YbGa1.18Si0.82 (P6/mmm, AlB2 type, approximate, in 50 kOe field, nearly independent of Ga content) was studied experimentally, and its Sommerfeld coefficient equals 8.1 mJ/(mol K²).
Hf (normal state, critically selected value) was studied experimentally, and its Sommerfeld coefficient equals 2.16 mJ/(mol K²).
As measured, CeSn3 is found to have a Sommerfeld coefficient of 40 mJ/(mol K²).
As measured, Mo6Se8 (Chevrel) is found to have a Sommerfeld coefficient of 75 mJ/(mol K²).